Calculated properties

half-Heusler GaLiSi | r2SCAN | specific heat capacity at constant volume c$_V$ (T = 298 K): 0.621 J/(g K)
orthorhombic CuLa$_2$Se$_5$Sn (Cmc2$_1$, No. 36) | r2SCAN+rVV10 | plasma energy: 2.02 eV | rms band velocity at the Fermi level: 3.44 ×10⁵ m/s | ρλ: 44.8 ×10⁻¹⁶ Ω m² | smallest intraband plasma frequency: 1.83 eV | maximum plasma frequency: 2.24 eV | ρ$_{0λ}$ along the best axis: 37.3 ×10⁻¹⁶ Ω m²
YPt$_2$ (100) on top of barium tungstate (001) | r2SCAN+rVV10 | minimum interfacial distance: 2.21 Å | interface dipole Δ: 0.49 eV
Mg10Si3O14F4 (Pnnm) | r2SCAN | frequency of the most intense Raman mode: 692 cm^-1 | percentage share of the strongest Raman line in the spectrum's area: 18 | scattering efficiency of the most intense Raman band: 5.1 ×10⁻⁹ per cm per sr | sum of the scattering efficiencies of all Raman lines: 28 ×10⁻⁹ per cm per sr | directionally averaged high-frequency permittivity: 2.67